Within r2SCAN, nickel digermanide (NiGe₂) in Cmce, #64 (remark: +0.69 eV and +0.23 eV on other faces) is found to have an adsorption energy of N less that of O by r2SCAN of 0.585 eV.
BaAsS₂ in P2₁/c, #14 was studied in r2SCAN with spin–orbit coupling, where its undoped conductivity over relaxation time (best conducting, 900 K) equals 0.0018 ×10¹⁸ per Ω m s, its undoped conductivity over relaxation time (second, 900 K) equals 0.00086 ×10¹⁸ per Ω m s and its undoped conductivity over relaxation time (third, 900 K) equals 0.00032 ×10¹⁸ per Ω m s.
Cs₄Ca₂Te₃S in Cm, #8 (shear strain of +1.5% between the [001] and [010] directions) was studied in LDA, where its energy relative to the unstrained cell equals -0.032 meV/atom and its shear stress equals 0.021 GPa.
Tl2SrPu3O12 in P-1 was studied in r2SCAN+U, where its volume equals 16.8 Å³ per atom.
Within r2SCAN, CoNi₄Zn₅ in P4/mmm, #123 is found to have an interband ε2 (0.5 eV) of 46, an interband ε2 (0.75 eV) of 52, an interband ε2 (1 eV) of 29, an interband ε2 (1.25 eV) of 22, an interband ε2 (1.5 eV) of 20 and an interband ε2 (2 eV) of 14.
K₃HgF₇ in Cm, #8 was studied in r2SCAN shifted to the HSE06 gap, where its refractive index at long wavelengths equals 2.11, its electronic permittivity equals 4.44, its birefringence at long wavelengths equals 0.923, its birefringence at 589 nm equals 1.900 and its onset of direct absorption at 1 per μm equals 1.47 eV.
PbCoOsO₆ in P312, #149 was studied in r2SCAN+U, where its bulk modulus equals 100 GPa.
Ni₂Rh₃Ir₂ in P1̄, #2 was studied in r2SCAN, where its sizes of spin moments (with spin-orbit coupling, Ni) equals 0.56 μB, its sizes of spin moments (with spin-orbit coupling, Rh) equals 0.18 μB and its net spin moment (with spin-orbit coupling) equals 1.78 μB per formula unit.
Within r2SCAN+rVV10, Rb3AuBr6 in Immm is found to have a nearest neighbours (Au–Br) of 2.45 Å and a nearest neighbours (Rb–Br) of 3.33 Å.
ScHf₂Ir₃ in P4/mmm, #123 was studied in r2SCAN, where its interband ε2 (0.5 eV) equals 44, its interband ε2 (0.75 eV) equals 30, its interband ε2 (1 eV) equals 25, its interband ε2 (1.25 eV) equals 22, its interband ε2 (1.5 eV) equals 19 and its interband ε2 (2 eV) equals 19.
Mg₂HfPd₃ in Cmmm, #65 was studied in r2SCAN, where its absorption of a small sphere in water (400 to 700 nm) equals 26 μm²/μm³ and its absorption of a small sphere in water (700 to 1350 nm) equals 4.6 μm²/μm³.
Within r2SCAN, Ag₂MnSb₂S₆ in C2/m, #12 is found to have a log moment slope with log volume of 0.23 and a hydrostatic bulk modulus of 55.9 GPa.